galena (PbS), [110] axis strained uniaxially by +1% | HSE | lowest optical phonon at the zone centre (negative if imaginary): 21.99 cm⁻¹
PbSnO3 (Pnma, #62) | GGA-PBEsol | lowest optical phonon at the zone centre (negative if imaginary): 42.81 cm⁻¹
MoAl (Cmcm, #63) | GGA-PBEsol | lowest optical phonon at the zone centre (negative if imaginary): 46.07 cm⁻¹
InAlGa2TeSe3 (Cm, #8) | PET-MAD-S 1.6+D3(BJ) (machine-learned potential) | lowest optical phonon at the zone centre (negative if imaginary): 48.84 cm⁻¹
FeAu5 (Cmmm, #65), same cell size and shape as PdAu5 | r²SCAN | lowest optical phonon at the zone centre (negative if imaginary): 50.68 cm⁻¹
NaLiZnGeSe4 (Pc, #7) | GGA-PBEsol | lowest optical phonon at the zone centre (negative if imaginary): 34.20 cm⁻¹ | mean electronic relative permittivity: 5.772 | long-wavelength refractive index (mean over directions): 2.402
Pb2Cd2S3Te (Cm, #8), uniaxial strain ∥ [010]: +1.6%, transverse dimensions constant | HSE | lowest optical phonon at the zone centre (negative if imaginary): -58.92 cm⁻¹
NaAlAs (C2/m, #12) | PET-MAD-S 1.6 (machine-learned potential) | lowest optical phonon at the zone centre (negative if imaginary): 73.42 cm⁻¹